First-principles data

- Cs4(HSeO4)(HSO4)3 [No. 1]: r2SCAN Vzz at the Se nucleus 10.8 ×10²¹ V/m², electric field gradient asymmetry η at the selenium nucleus 0.31
- FrAcMnSe3 [No. 63]: r2SCAN+rVV10 Vzz at the Ac nucleus 17.6 ×10²¹ V/m², electric field gradient asymmetry η at the actinium nucleus 0.04
- RuPdZnGa [Pmmm]: r2SCAN Vzz at the Ga nucleus 5.53 ×10²¹ V/m², electric field gradient asymmetry η at the gallium nucleus 0.97, unsigned quadrupole coupling constant (QCC) of Ga 22.9 MHz, highest Ga NQR frequency 13.1 MHz
- Li3Pb2PaSe6 [No. 12]: r2SCAN+rVV10 Vzz at the Pb nucleus 1.54 ×10²¹ V/m², electric field gradient asymmetry η at the lead nucleus 0.84, Vzz at the Pa nucleus -2.65 ×10²¹ V/m², electric field gradient asymmetry η at the protactinium nucleus 0.91
- SrPd2Ga4 [No. 62]: r2SCAN Vzz at the Sr nucleus 1.73 ×10²¹ V/m², electric field gradient asymmetry η at the strontium nucleus 0.33, unsigned quadrupole coupling constant (QCC) of Sr 12.7 MHz, highest Sr NQR frequency 2.10 MHz
- HfTiP2 [P-6m2]: r2SCAN Vzz at the Hf nucleus -7.48 ×10²¹ V/m², electric field gradient asymmetry η at the hafnium nucleus 0.00, unsigned quadrupole coupling constant (QCC) of Hf 609 MHz, highest Hf NQR frequency 131 MHz, Vzz at the Ti nucleus -2.00 ×10²¹ V/m², electric field gradient asymmetry η at the titanium nucleus 0.00
- Ti2V3Mn [No. 166]: r2SCAN Vzz at the Ti nucleus 0.15 ×10²¹ V/m², electric field gradient asymmetry η at the titanium nucleus 0.00, unsigned quadrupole coupling constant (QCC) of Ti 0.916 MHz, highest Ti NQR frequency 0.196 MHz, Vzz at the V nucleus 1.87 ×10²¹ V/m², electric field gradient asymmetry η at the vanadium nucleus 0.11
- K3Ni2Cl7 [I4/mmm]: r2SCAN+U Vzz at the Ni nucleus -1.65 ×10²¹ V/m², electric field gradient asymmetry η at the nickel nucleus 0.00, unsigned quadrupole coupling constant (QCC) of Ni 6.46 MHz, highest Ni NQR frequency 3.23 MHz